{"compound": "orthorhombic YGe3", "space_group": "Cmcm", "method": "r²SCAN", "unit cell volume (16 atoms) [Å³]": 330.7, "volume per atom [Å³]": 20.67}
{"compound": "CuAg3", "space_group": "P63/mmc", "method": "r²SCAN", "unit cell volume [Å³]": 127.7, "number of formula units Z": 2, "volume per atom [Å³]": 15.96}
{"compound": "Ga2AlNP2", "space_group": "Imm2", "method": "PET-OMat-S (machine-learned potential)", "unit cell volume (12 atoms) [Å³]": 205.4}
{"compound": "rhombohedral Ta3Nb4Rh6", "space_group": "R-3m", "method": "GGA-PBEsol", "unit cell volume (hexagonal axes, Z = 3) [Å³]": 616.2}
{"compound": "monoclinic MgAl2SiN4", "space_group": "Pc", "method": "r²SCAN", "unit cell volume [Å³]": 167.5, "number of formula units Z": 2, "volume per atom [Å³]": 10.47}
{"compound": "InAlPSb", "space_group": "R3m", "method": "DFT-LDA", "unit cell volume (hexagonal axes) [Å³]": 316.9, "number of formula units Z": 3}
{"compound": "Ga3YN4", "space_group": "P-43m", "method": "GFN1-xTB (tight binding)", "unit cell volume [Å³]": 92.47, "number of formula units Z": 1}
{"compound": "In2BP3O12", "space_group": "P63/m", "method": "vdW-DF-cx", "unit cell volume (36 atoms) [Å³]": 452.9}
{"compound": "orthorhombic Au5Zn2", "space_group": "Ibam", "method": "r²SCAN", "unit cell volume [Å³]": 471.2, "number of atoms in the cell": 28}
{"compound": "tetragonal AgGa2AsSe2", "space_group": "I-4m2", "method": "r²SCAN+rVV10", "unit cell volume [Å³]": 286.9, "number of formula units Z": 2}
{"compound": "InGaAlN3", "space_group": "P3m1", "method": "GGA-PBE", "unit cell volume (12 atoms) [Å³]": 154.4, "volume per atom [Å³]": 12.87}
{"compound": "tetragonal CoZn3", "space_group": "I4/mmm", "method": "GGA-PBEsol", "unit cell volume [Å³]": 98.45, "number of atoms in the cell": 8, "volume per atom [Å³]": 12.31}
{"compound": "monoclinic Rh3Ni7", "space_group": "C2/m", "method": "MACE-MPA-0 (machine-learned potential)", "unit cell volume [Å³]": 241.4, "number of atoms in the cell": 20}
{"compound": "cubic Hf3SiC", "space_group": "Pm-3m", "method": "AM05", "unit cell volume (5 atoms) [Å³]": 83.37, "volume per atom [Å³]": 16.67}
{"compound": "hexagonal AuSb", "space_group": "P6_3/mmc", "method": "GGA-PBEsol", "unit cell volume [Å³]": 92.51, "number of atoms in the cell": 4}
{"compound": "Hg2ZnSe2Te", "space_group": "I-4m2", "method": "vdW-DF-cx", "unit cell volume (12 atoms) [Å³]": 339.0, "volume per atom [Å³]": 28.25}